Crystal  Space group  Theory  Remark  Result
ZrCr3N4  Cmmm  GGA-PBE  -  volume of the unit cell (Z = 2) 157.8 Å³
arsenopyrite (iron arsenic sulfide)  -  DFT-LDA  doubtful  unit-cell volume (Z = 4) 165.4 Å³
AlB2N3  Cm  DFT-LDA  -  unit cell volume 101.1 Å³; number of atoms in the cell 12
BaCaCdPAs  Cmc2_1  PET-MAD-S 1.6 (machine-learned potential)  -  unit cell volume (Z = 4) 550.0 Å³; volume per atom 27.50 Å³
ZnCu2GeSe4  I-4  DFT-LDA  -  conventional cell volume (16 atoms) 333.2 Å³
K2WO2F4  C2/m  r2SCAN meta-GGA  -  volume of the conventional unit cell 271.6 Å³; number of formula units Z 2
Sn3SiGe4  P3m1  GGA-PBE  -  cell volume V 222.4 Å³; number of formula units Z 1
ScSbO4  Cmmm  r2SCAN meta-GGA  -  unit cell volume (Z = 2) 142.2 Å³